## magnesium manganese niobium oxide Mg2MnNbO6 in P1, #1, temp. 300 K
r2SCAN+U results
force from third-order IFCs as % of that from second-order IFCs at classical thermal displacements: 15
four-phonon scattering as a percentage of all scattering of heat-carrying phonons: 5
percentage of lattice thermal conductivity from wave-like tunnelling: 5

## ZrSnO4 in P2/c
HSE06 results
formation energy per atom: -2.60 eV per atom

## Y4Rh2Zn intermetallic in P4/mmm, #123
r²SCAN results
volume-normalised absorption cross-section of a small spherical particle in water over 400–700 nm: 22 μm²/μm³
volume-normalised absorption cross-section of a small spherical particle in water over 700–1350 nm: 5.9 μm²/μm³

## Y6Bi17NbO36 in P1, (11-1) surface
r²SCAN results
remark: perhaps lowered by a distortion
E_surf: 0.59 J/m^2

## Y2AsO in Pmmn, #59
r²SCAN results
smallest principal value of the plasma frequency tensor: 0.26 eV
ω_p (maximum over directions): 3.25 eV
intraband plasma frequency for a-axis polarisation: 2.06 eV
plasma frequency ω_p along b: 3.25 eV
plasma frequency along the c axis: 0.26 eV
rms Fermi velocity: 3.50 10⁵ m/s

## lanthanum platinum boride LaPt2B in P4/nmm, #129
r²SCAN results
D_calc: 12.41 g/cm^3
crystal binding energy relative to isolated atoms: 6.16 eV per atom
DOS at the Fermi level: 0.296 per eV per atom

## monoclinic yttrium(III) oxide in C2/m, #12, O-site S (SO), 2a site, fractional coordinates 0, 0, 0, growth limit where the defect forms most readily
r2SCAN with HSE06 band edges results
remark: further charges may be stable
formation energy (E_F = E_g/2): 1.24 eV

## hafnium titanium selenide Hf3TiSe8 in R-3m, #166, 2D sheet, 1-layer
HSE06+D3 results
surface electron affinity (EA): 5.04 eV

## Y2Ga3Sn in Pmm2
r²SCAN results
Y 4d PDOS per atom integrated over occupied states: 2.1
occupied Y 4d band centre relative to E_F: -2.15 eV
Ga 4s PDOS per atom integrated over occupied states: 1.0
occupied Ga 4s band centre relative to E_F: -7.64 eV
Ga 4p PDOS per atom integrated over occupied states: 2.4
occupied Ga 4p band centre relative to E_F: -3.32 eV

## In5IBr4 in C2/m
r2SCAN+rVV10 results
average volume per atom: 33.5 Å³/atom

## NiIr2Zn5 in I4/mmm
r²SCAN results
mean Bader atomic volume of nickel: 12.5 Å^3
mean Bader atomic volume of iridium: 18.8 Å^3
mean Bader atomic volume of zinc: 11.0 Å^3

## La6MgAg5 in Immm
r²SCAN results
C44: 20.5 GPa
C55: 10.5 GPa
C66: 25.4 GPa

## magnesium niobium oxide Mg3Nb2O8 in C2/m, #12
MACE-MPA-0 (machine-learned potential) results
lowest optical phonon frequency at Γ (imaginary shown as negative): 114.5 1/cm

## kesterite-type CZSiS
HSE06 results
computed E_g^dir: 3.035 eV
experiment: Cu2ZnSiS4 (wurtz-stannite, Pmn21): smallest direct gap = 3.48 eV (single crystal, E parallel to c, extrapolated to 0 K, piezoreflectance)

## HfPtAuCu in I-4m2
PBEsol results
incompressibility: 194 GPa

## Sc2Pd2Sn in R-3m
r²SCAN results
absorptive part of the interband relative permittivity at 3 eV: 16
absorptive part of the interband relative permittivity at 5 eV: 8.4

## Sr6AgIn5 intermetallic in Cmmm, #65
r²SCAN results
width of the hyperbolic frequency range: 0.00 eV
mean imaginary part of the interband dielectric function from 800 to 2500 nm: 24

## yttrium tin sulfide Y2SnS in R-3m, #166, lattice parameters set to Y2GeS values
HSE06 results
remark: without LO-TO splitting
top zone-centre optical mode: 276 1/cm

## Zn3S2Te in I-4m2, #119
PBEsol results
lowest optical phonon frequency at Γ (imaginary shown as negative): 63.25 1/cm

## silver(II) sulphate in Pnma, #62
r²SCAN results
density-of-states mass of conduction electrons: 2.4 m₀
N_c at 300 K: 9.4e+19 cm⁻³
separation between the lowest conduction band and the next one of the same spin: 0.12 eV
hole mass: 2.4 m₀
hole density-of-states effective mass: 6.3 m₀
N_V (300 K): 4e+20 cm⁻³

## Ag2TeS3 in Cc, #9, vacant Te site (VTe)
r2SCAN with HSE06 band edges results
remark: further charges may be stable
trap level E_t − E_v (2-/3-): 1.70 eV
trap depth E_c − E_t (2-/3-): 0.58 eV
trap level E_t − E_v (3-/4-): 1.83 eV
trap depth E_c − E_t (3-/4-): 0.44 eV

## YRh2PdGa4 in R-3m
r²SCAN results
mean Bader atomic volume of yttrium: 16.5 Å^3
mean Bader atomic volume of rhodium: 19.5 Å^3
mean Bader atomic volume of palladium: 15.7 Å^3
mean Bader atomic volume of gallium: 15.3 Å^3

## Cl solute in Ag at 500 K
r²SCAN results
Gibbs energy of GB segregation: -0.496 eV
ΔE_seg (deepest site): -0.677 eV
excess volume per solute atom: 6.50 Å^3

## TiCo intermetallic in Pm-3m, #221, +1% biaxial strain parallel to (110)
PBEsol+SOC results
magnetic moment per atom: 0.34 μB/atom